Simulation summary

| Compound | Space group | Functional | Remark | Magnetic moment per formula unit [μB] |
|---|---|---|---|---|
| MnFe2OsPt2 | #123 | PBE | - | 0.00 |
| TiCo2Zn | Fm-3m | r2SCAN | - | 0.00 |
| Rb2AgInI6 | #14 | r2SCAN+rVV10 | - | 0.00 |
| FeTiSnO6 | #2 | r2SCAN+U+rVV10 | the magnetic order is undecided | 0.50 |
| lanthanum ferrite perovskite | #62 | B3LYP | in its own antiferromagnetic order | 0.00 |
| BaY2Se3 | P-3m1 | r2SCAN | - | 0.00 |
| SrCoRuO5 | #15 | r2SCAN+U | - | 1.00 |
| Ni3Cu | #139 | r2SCAN | - | 1.93 |
| Zr2CuAl | Fm-3m | r2SCAN | - | 0.00 |
| Na2BeGeO4 | #82 | r2SCAN | - | 0.00 |
| ReMnGe2 | #26 | r2SCAN | - | 0.00 |
| Na6O(CO3)2 | #147 | PBE | - | 0.00 |
| manganese orthogermanate | #122 | HSE06 | - | 0.00 |
| Ni2FeTaO6 | #146 | HSE06 | other calculations of this phase find no net moment | 5.0 |
| Mn3SnC | #221 | r2SCAN | other calculations of this phase find no net moment | 10.69 |
| copper gallium diselenide | #33 | r2SCAN | - | 0.00 |